1. Pb$_2$MnOsO$_8$ (lead manganese osmium oxide) [Cmmm]: r2SCAN cell volume V (Z = 2) 298.3 Å³
2. ZrTiO4 [P2/c]: PET-MAD-S 1.6 (machine-learned potential) unit-cell volume (12 atoms) 154.3 Å³